Task: estimate the DFT-r2SCAN result for Al5P4As in I-4m2 ([100] axis strained uniaxially by -3.6%).
Answer: softest optical mode frequency at q = 0 (negative if unstable) 88.51 1/cm, Tr(κL)/3 at room temperature 52.80 W/m·K, κL (⊥ c, 300 K) 62.35 W/m·K and average lattice thermal conductivity of the isotopically pure crystal at room temperature 52.80 W/m·K

Q: What does DFT-r2SCAN give for CaMo2O4 in I41/amd?
A: The softest optical mode frequency at q = 0 (negative if unstable) is -176.3 1/cm.

Q: What does BEEF-vdW give for CsMgAs in P4/nmm?
A: The softest optical mode frequency at q = 0 (negative if unstable) is 53.73 1/cm.

Task: estimate the DFT-PBEsol result for SrAs3 (strontium triarsenide) in C2/m.
Answer: softest optical mode frequency at q = 0 (negative if unstable) 44.31 1/cm

Q: What does DFT-PBEsol give for Pt2Cu5Ni in I4/mmm ((100) biaxial strain, ε = +2%)?
A: The softest optical mode frequency at q = 0 (negative if unstable) is 56.46 1/cm.

Q: What does DFT-HSE06 give for Mg2CdHg4S7 in R3m ((0001) biaxial strain, ε = +0.5%)?
A: The softest optical mode frequency at q = 0 (negative if unstable) is 18.86 1/cm.

Q: What does DFT-PBEsol give for Sc2AlNbO7 in Cm?
A: The softest optical mode frequency at q = 0 (negative if unstable) is 88.33 1/cm.

Task: estimate the DFT-PBEsol result for Mg2Zn3Se5 in R3m.
Answer: softest optical mode frequency at q = 0 (negative if unstable) 33.29 1/cm, average high-frequency dielectric constant 6.228, n_avg (long-wavelength limit, mean over directions) 2.496 and refractive index difference ne − no -0.053

Q: What does PET-OMat-S (machine-learned potential) give for Mn2Au5Si in Pbam?
A: The softest optical mode frequency at q = 0 (negative if unstable) is 25.59 1/cm.

Task: estimate the DFT-HSE06 result for TaAlC2 in P4/mmm (fixed HfAlC2 cell).
Answer: softest optical mode frequency at q = 0 (negative if unstable) -155.8 1/cm

Q: What does MACE-MPA-0 (machine-learned potential) give for antiperovskite Co3ZnC?
A: The softest optical mode frequency at q = 0 (negative if unstable) is 126.2 1/cm.

Task: estimate the PET-OMat-S (machine-learned potential) result for GeSi7C2 in Cm.
Answer: softest optical mode frequency at q = 0 (negative if unstable) 121.5 1/cm

Task: estimate the MACE-MPA-0 (machine-learned potential) result for Sr2NiCuSb2 in P-6m2.
Answer: softest optical mode frequency at q = 0 (negative if unstable) 61.49 1/cm

Q: What does DFT-PBEsol give for KRbH2F4 in I422 (P = 4 GPa)?
A: The softest optical mode frequency at q = 0 (negative if unstable) is 70.52 1/cm, the average high-frequency dielectric constant is 2.059, the n_avg (long-wavelength limit, mean over directions) is 1.435 and the refractive index difference ne − no is -0.018.

Task: estimate the DFT-PBEsol result for PdPt5Ag2 in Immm ([001] axis strained uniaxially by +0.8%).
Answer: softest optical mode frequency at q = 0 (negative if unstable) 77.12 1/cm

Q: What does DFT-r2SCAN give for SrNiF6 in R-3m?
A: The softest optical mode frequency at q = 0 (negative if unstable) is -47.87 1/cm.

Q: What does DFT-PBEsol give for CdHg5Se2Te4 in Cm (at 2 GPa)?
A: The softest optical mode frequency at q = 0 (negative if unstable) is 14.86 1/cm.

Q: What does PET-OMAD-S (machine-learned potential) give for RbK3S2 in P-4m2?
A: The softest optical mode frequency at q = 0 (negative if unstable) is 63.42 1/cm, the Tr(κL)/3 at room temperature is 1.661 W/m·K, the κL (⊥ c, 300 K) is 1.749 W/m·K, the lattice contribution to the c-axis thermal conductivity at room temperature is 1.486 W/m·K and the average lattice thermal conductivity of the isotopically pure crystal at room temperature is 1.665 W/m·K.

Task: estimate the PET-MAD-S 1.6 (machine-learned potential) result for MoN2 (molybdenum dinitride) in P-6m2 ((0001) biaxial strain, ε = -1%).
Answer: softest optical mode frequency at q = 0 (negative if unstable) 544.7 1/cm, Tr(κL)/3 at room temperature 203.5 W/m·K, κL (⊥ c, 300 K) 198.7 W/m·K, lattice contribution to the c-axis thermal conductivity at room temperature 213.1 W/m·K and average lattice thermal conductivity of the isotopically pure crystal at room temperature 274.5 W/m·K

Q: What does DFT-PBEsol give for Zr2TiAu in P4/mmm?
A: The softest optical mode frequency at q = 0 (negative if unstable) is 91.22 1/cm, the ρab (phonon-limited, 300 K) is 48.83 micro-ohm cm, the phonon contribution to the c-axis resistivity at room temperature is 111.5 micro-ohm cm, the λe-ph is 0.696 and the electron MFP at room temperature is 2.840 nm.

Task: estimate the PBEsol+D3 result for gamma-H4NBr in P4/nmm (+0.75% uniaxial strain along [100]).
Answer: softest optical mode frequency at q = 0 (negative if unstable) 77.88 1/cm

Q: What does DFT-r2SCAN give for HfTaGaC in P-3m1 (ε_biax = +1% in the (11-20) plane, all other strains zero)?
A: The softest optical mode frequency at q = 0 (negative if unstable) is 56.04 1/cm.

Task: estimate the DFT-r2SCAN result for BaMn2P2 in P-3m1 (remark: doubtful: it relaxed to a cell whose proportions differ from the given one's by over 8%).
Answer: softest optical mode frequency at q = 0 (negative if unstable) 93.98 1/cm

Q: What does DFT-PBEsol give for beta-strontium cyanamide (P = 8 GPa)?
A: The softest optical mode frequency at q = 0 (negative if unstable) is 254.7 1/cm.

Task: estimate the DFT-HSE06 result for Heusler NbCo2Al ((001) biaxial strain, ε = +0.8%).
Answer: softest optical mode frequency at q = 0 (negative if unstable) 208.3 1/cm

Q: What does DFT-PBEsol give for V5Fe in Cmmm?
A: The softest optical mode frequency at q = 0 (negative if unstable) is 156.7 1/cm.

Q: What does DFT-r2SCAN give for ScPt2Al3 in P6/mmm?
A: The softest optical mode frequency at q = 0 (negative if unstable) is 11.74 1/cm.

Task: estimate the rev-vdW-DF2 result for COS (carbonyl sulfide) in R3m.
Answer: softest optical mode frequency at q = 0 (negative if unstable) 104.0 1/cm

Q: What does MACE-MPA-0 (machine-learned potential) give for Ba4TiRuO8 in Cmmm?
A: The softest optical mode frequency at q = 0 (negative if unstable) is 74.55 1/cm.

Q: What does rev-vdW-DF2 give for ZnCo2Ga in Fm-3m?
A: The softest optical mode frequency at q = 0 (negative if unstable) is 224.0 1/cm.

Task: estimate the PET-OMAD-S+D3(BJ) (machine-learned potential) result for HgZn4SSe4 in I-4m2.
Answer: softest optical mode frequency at q = 0 (negative if unstable) 21.06 1/cm

Task: estimate the DFT-PBEsol result for CaYC4 in Cmmm (+3% [001] uniaxial strain, lateral dimensions fixed).
Answer: softest optical mode frequency at q = 0 (negative if unstable) 92.34 1/cm